PNF2 (space group Cmc2_1) by the Bethe-Salpeter equation for an X-ray absorption spectrum (on r2SCAN's bands) => cross-section at the first peak of the F K edge by the Bethe-Salpeter equation 2.105 Mb
NbVO2 (space group R-3m), no spin by DFT (r2SCAN) => volume 11.2 Å³ per atom
(C2H2NCl3)(Cl2) (space group P-1) by r2SCAN+D4 => density 1.85 g/cm³
LaTcAsO (space group P4/nmm) by DFT (r2SCAN) => formation energy -1.98 eV per atom